DFT results

Formula & Symmetry & System & Theory & Remark & Result \\
\hline
Ba$_2$Ag$_4$In$_3$Ga & P$\bar{4}$m2 & - & r2SCAN & - & plasma frequency ω$_p$ 4.37 eV; root mean square (RMS) electron velocity on the Fermi surface 5.59 ×10⁵ m/s; bulk resistivity × electron mean free path 15.5 ×10⁻¹⁶ Ω m²; ω$_p$,min 3.35 eV; maximum plasma energy ħω_p 4.80 eV; ρ$_{0λ}$ along the best axis 12.4 ×10⁻¹⁶ Ω m² \\
Pb$_2$U$_3$Se$_8$ & C2/m & - & r2SCAN+rVV10 & - & total spin moment (SOC included) 5.68 μB per formula unit \\
Sc4Rh3Ge & Pmmm & - & r2SCAN & - & mean Bader atomic volume of scandium 10.4 Å³; mean Bader atomic volume of rhodium 23.8 Å³; mean Bader atomic volume of germanium 23.5 Å³ \\
C$_8$H$_{17}$N$_3$O$_4$S$_2$ & P2$_1$ & - & r2SCAN+rVV10 & - & hole effective mass along the a axis 2.3 m_e \\
Mg$_3$PCl$_3$ & Pm$\bar{3}$m & - & PBEsol & without LO-TO splitting & top zone-centre optical mode 337 cm⁻¹ \\
LiCrS$_2$ & P$\bar{3}$m1 & at the lattice parameters of LiCrSe$_2$ & PBEsol+DMFT & - & max. long-lived d moment (PM state) 3.140 μB; largest instantaneous d-shell magnetic moment 3.342 μB \\
Ca$_2$CoHfO$_6$ & P2$_1$/c & - & r2SCAN+U & - & electron mass 6° off the ab-plane normal 1.2 m_e; m$_e$* (6° from [100]) 4.7 m_e; electron effective mass along the b axis 11 m_e \\
Mg$_3$Pt & P6$_3$/mmc & - & r2SCAN & - & mean Bader atomic volume of magnesium 7.3 Å³; mean Bader atomic volume of platinum 53.9 Å³ \\
TiTa$_2$Nb$_2$ & C2/m & - & r2SCAN & metallic, and in good metals electrons carry most of the heat & B/G ratio 4.27; longitudinal elastic wave velocity (v$_l$) 4.49 km s⁻¹; shear sound velocity 1.90 km s⁻¹; average sound velocity 2.15 km s⁻¹; θ$_D$ 245 K; κ$_{ph}$,min 0.68 W/(m K) \\
Ta$_5$Rh & Cmmm & - & r2SCAN & - & ⟨q$_{Bader}$⟩(Ta) 0.28 e; ⟨q$_{Bader}$⟩(Rh) -1.42 e \\
Pd14PtBi & Amm2 & - & r2SCAN & - & DOS at the Fermi level (SOC included) 1.43 per eV per atom \\
HfRuIrGa & F-43m & - & r2SCAN & - & volume per atom 15.3 Å3/atom \\